Calculated properties

stannite Cu2ZnSiTe4 (I-42m); r2SCAN's bands fitted to HSE06's (with spin-orbit coupling); electronic band gap used (HSE06 hybrid functional, spin-orbit effects included): 0.83 eV
LaSeCl (Pnma, #62); r2SCAN+rVV10; ΔHf: -2.6 eV atom⁻¹
Y2CuAgSe4 (C2/m), C2/m order with 0% unlike pairs; optB88-vdW (remark: doubtful: it includes the strain energy of another functional's geometry); ΔHf: -1.3 eV atom⁻¹
tetragonal zirconia, oxygen-site boron; r2SCAN with HSE06 band edges (remark: further charges may be stable); zero-phonon line for hole capture in charge state +2: 4.58 eV; relaxation energy for hole capture in charge state +2: 1.24 eV; ⟨ħω⟩ (h⁺ capture, initial q = +2): 68 meV; classical hole capture barrier (q = +2): 2.25 eV; luminescence peak if a centre of charge +2 captures a hole radiatively: 3.34 eV; emission FWHM at 300 K for hole capture in charge state +2: 0.74 eV
VCo2Ni (R-3m, #166); r2SCAN; n(V 3d) per atom summed over filled states: 3.9; centroid of the occupied V 3d PDOS (EF = 0): -2.76 eV; n(Co 3d) per atom summed over filled states: 7.8; centroid of the occupied Co 3d PDOS (EF = 0): -2.46 eV; n(Ni 3d) per atom summed over filled states: 8.8; centroid of the occupied Ni 3d PDOS (EF = 0): -2.49 eV
Y3ScO6 (Ia-3, #206); r2SCAN; average phonon frequency of the Y atoms: 205 cm⁻¹; average phonon frequency of the Sc atoms: 259 cm⁻¹; average phonon frequency of the O atoms: 407 cm⁻¹
Sr3Ni4Ir2 (C2/m, #12), Mössbauer signal from 193Ir nuclei; r2SCAN; Ir isomer shift δ (vs. Ir metal): 1.74 mm/s
Sr3LaMn2Ti2O12 (R-3m, #166); r2SCAN+U; ΔHf: -3.1 eV atom⁻¹
Na3Nd2TbS6 (C2/m, #12); r2SCAN; hole effective mass perpendicular to the ab plane: 1.0 m0; b-axis hole effective mass: 1.7 m0; a-axis hole mass mh,a: 1.7 m0
stannite copper zinc silicon sulfide (I-42m, #121); r2SCAN; ε∞: 6.76; lowest optical phonon frequency ω_opt(Γ): 85 cm⁻¹; max. Gamma-point phonon frequency (incl. LO/TO splitting): 531 cm⁻¹; average frequency of the IR-active modes: 186 cm⁻¹
VSb3(PO4)6 (P1, #1); r2SCAN+U; spin splitting between the valence band edges: 2.17 eV; E_CBM(opposite spin) − E_CBM: 0.00 eV
Rb2Y2NpS6 (C2/m); r2SCAN+rVV10; ΔE_hull: 3 meV atom⁻¹; cohesion energy: 5.16 eV atom⁻¹; ρ_calc: 4.00 g cm⁻³; energy of formation including the spin-orbit interaction: -2.088 eV atom⁻¹
ZrTiNi2Ge2 (R3m, #160); MACE-MPA-0 (machine-learned potential); minimum optical phonon frequency ω_min at the Γ point (imaginary modes negative): 111.8 cm⁻¹
Ba(OH)Br (Pnma); r2SCAN; rms vibrational amplitude of barium along a single axis at T = 298 K: 0.139 Å; rms vibrational amplitude of oxygen along a single axis at T = 298 K: 0.142 Å; rms vibrational amplitude of hydrogen along a single axis at T = 298 K: 0.252 Å; rms vibrational amplitude of bromine along a single axis at T = 298 K: 0.150 Å
Pt5Ag3 (Amm2, #38), +0.5% biaxial strain in the (001) plane; HSE06; calculated band gap: 0.0 eV
Mn5Ir (P-62m), (10-10) surface, 3.8 Å film; LDA (remark: doubtful); density of states N(E) averaged over approximately EF ± 0.2 eV: 1.431 states/eV per atom; DOS spin polarization near EF: 33.59 %; maximum local spin moment: 1.921 Bohr magnetons